{"compound": "Cu2SnTe3", "space_group": "Imm2", "method": "HSE", "ΔH_f [eV per atom]": -0.25, "measured": "Cu2SnTe3 (phase not stated): formation enthalpy = -118.7 kJ/mol (298 K, EMF)"}
{"compound": "C20H22Br2N2O2", "space_group": "P-1", "method": "HSE", "calculated VBM–CBM gap [eV]": 3.23}